Calculated properties

Calculations on tetragonal Mg-Zr-In compound Mg$_2$ZrIn [P4/mmm, no. 123] with r2SCAN meta-GGA yield a real dielectric function ε$_1$(633 nm) of 0.93 and an imaginary part of the relative permittivity at 633 nm of 15. Calculations on orthorhombic Gd$_3$O$_4$Cl [Cmcm, no. 63] with r2SCAN meta-GGA yield a number of 5d electrons per gadolinium atom in filled states of 1.2, a band center ε_5d − E$_{VBM}$ of occupied Gd states of -2.07 eV, a number of 4f electrons per gadolinium atom in filled states of 7.1, a band center ε_4f − E$_{VBM}$ of occupied Gd states of -2.03 eV, a number of 2p electrons per oxygen atom in filled states of 4.9 and a band center ε_2p − E$_{VBM}$ of occupied O states of -1.50 eV. With HSE06 hybrid DFT, we obtain for La3Al2 [Immm] a bulk modulus B of 46 GPa. Calculations on Sc4MgPd2Zn [R-3m] with r2SCAN meta-GGA yield a G-modulus of 32.3 GPa, a Young's modulus (Y) of 86.6 GPa, a Poisson's ratio σ of 0.34, a ρ of 5.27 g/cm³, a hydrostatic bulk modulus of 89.8 GPa and an A$_U$ of 0.17. With PET-OMat-S+D3(BJ) (machine-learned potential), we obtain for trigonal titanium vanadium bromide TiVBr$_6$ [P$\bar{3}$1m, no. 162] a G$_{VRH}$ of 7.64 GPa, a VRH-averaged elastic modulus E of 19.61 GPa, a stiffness matrix element C11 of 25.09 GPa, a stiffness matrix element C12 of 5.76 GPa, a stiffness matrix element C13 of 5.48 GPa and a stiffness matrix element C33 of 63.01 GPa. Calculations on orthorhombic yttrium indium gallium nitride YIn$_2$Ga$_2$N$_5$ [Immm, no. 71] with SevenNet-0 (machine-learned potential) yield a lowest optical phonon frequency at Γ (imaginary shown as negative) of -247.1 cm⁻¹. Calculations on glassy Hf$_{0.31}$Zr$_{0.24}$Mg$_{0.23}$Al$_{0.22}$O$_{1.66}$ with r2SCAN+rVV10 (remark: a learned potential made the glass) yield a mass density of 6.05 g/cm³. With HSE06 hybrid DFT, we obtain for the (100) face of tetragonal Mg-Ga-Al compound MgGa$_2$Al$_2$ [I4/mmm, no. 139] (film thickness 4.1 Å) a work function φ of 4.10 eV. Calculations on triclinic C$_{12}$H$_{12}$Cl$_4$N$_2$Pt [P$\bar{1}$, no. 2] with r2SCAN with spin–orbit coupling yield a spin splitting ΔE$_{VB}$ of 0.00 meV, a VB spin-splitting coefficient α of 0.00 eV Å, a spin-orbit-induced spin splitting in the conduction band of 0.00 meV and a conduction-band spin-splitting constant α of 0.00 eV Å. Calculations on orthorhombic Sr-Ni-In compound Sr$_2$Ni$_2$In [Cmmm, no. 65] with r2SCAN meta-GGA yield a net magnetization of 0.09 μ_B/atom. Calculations on triclinic terbium copper tungsten oxide TbCuW$_2$O$_8$ [P$\bar{1}$, no. 2] with r2SCAN meta-GGA yield an elastic constant C$_{45}$ of 2.2 GPa, an elastic constant C$_{46}$ of 0.6 GPa and an elastic constant C$_{56}$ of -10.5 GPa. Calculations on Ba2YInO5 [Cmc21] with r2SCAN meta-GGA yield a bulk modulus B of 88 GPa.